First-principles data

RbBiSeS in R3m by r²SCAN+rVV10 shifted to the HSE06 gap => computed onset above band gap 0.61 eV, onset of direct absorption at 10 per μm 2.69 eV, direct absorption at 589 nm 0.00 per μm, efficiency of an ideal solar cell 0.5 μm thick by direct absorption 11.0 %
RbSmO2(10-14) (R-3m)/GaN(110) (F-43m) by r²SCAN+rVV10 => work of separation 0.923 J/m², shortest distance across 1.87 Å, interface dipole -2.24 eV
Mg-Cu-Ag compound MgCuAg in P4/nmm by DFT-r2SCAN => states at the Fermi level per eV per atom of its element (Cu 3d) 0.072, states at the Fermi level per eV per atom of its element (Ag 4d) 0.031
strontium platinum hydride (Sr2PtH6) in Cmce, (110) surface plane, 7.7 Å thick layer by DFT-HSE06 => surface ionization energy 4.52 eV
H4SnNI3 in R3 by DFT-r2SCAN => mean electron mass 0.53 electron masses
La-Co-Al compound LaCo2Al in R-3m by AM05+SOC => density of states within about 0.2 eV of the Fermi level 1.347 states/eV per atom, largest spin moment on one atom 0.847 μB, largest orbital moment on one atom, in size 0.044 μB
Co-Ag-Ru-Al compound Co4AgRuAl4 in P2/m by DFT-HSE06 => net moment 0.81 μB per atom
Ba-Ca-Mg compound Ba5CaMg6 in Immm by DFT-r2SCAN => mean Bader charge (Ba) 0.89 e, mean Bader charge (Ca) 1.20 e, mean Bader charge (Mg) -0.94 e
(100)-oriented ordered Mg0.25Zn0.75S surface in P-43m, top layer half a plane of Zn, then 2 S by DFT-r2SCAN => surface energy 0.75 J/m²
LiF(100) (Fm-3m)/RbTmS2(0001) (R-3m) by r²SCAN+rVV10 => work of separation 0.142 J/m², shortest distance across 3.00 Å, interface dipole 0.108 eV
sodium indium plutonium bromide (Na2InPuBr6) in R3 by r²SCAN+rVV10 => sizes of spin moments (with spin-orbit coupling, Pu) 4.64 μB, net spin moment (with spin-orbit coupling) 4.86 μB per formula unit
Cr2S2ClI in Pmm2 by DFT-HSE06 => computed band gap 1.46 eV